DFT results

DFT (r2SCAN) predicts that La4AuGe3 (space group Pmm2) has a La 5d orbital occupancy per atom of 2.1, a band center ε_5d − E$_F$ of occupied La states of -1.91 eV, a La 4f orbital occupancy per atom of 0.1, a band center ε_4f − E$_F$ of occupied La states of -1.59 eV, an Au 5d orbital occupancy per atom of 9.5 and a band center ε_5d − E$_F$ of occupied Au states of -5.00 eV. hybrid DFT (HSE06) gives Se$_8$Ta$_3$W (space group P-6m2, #187) a calculated energy gap of 0.00 eV.